Calculated properties

## LiN3 (space group C2/m)
r2SCAN results
volume: 10.7 Å³/atom

## Ga3Al2N4P (space group Cm), +2% biaxial strain in the (010) plane
HISS results
volume: 12.5 Å³/atom

## Ta2SiC (space group P63/mmc, No. 194), no spin
r2SCAN results
volume: 13.7 Å³/atom

## RbLiRhF6 (space group P312)
SevenNet-0 (machine-learned potential) results
volume: 16.8 Å³/atom